DFT results

When Ga$_2$Pt$_4$Sr in P4$_2$/mnm is calculated with DFT-HSE06, the calculated bandgap energy is 0.00 eV.
When SrC$_2$-II in C2/c is calculated with DFT (LDA), the calculated bandgap energy is 2.04 eV.
When URbO$_3$ in Pm-3m is calculated with DFT-HSE06, the calculated bandgap energy is 3.74 eV.
We ran HISS+SOC on ordered HgSnSe$_{1.5}$Te$_{0.5}$ in Amm2 and found that its calculated bandgap energy is 0.00 eV.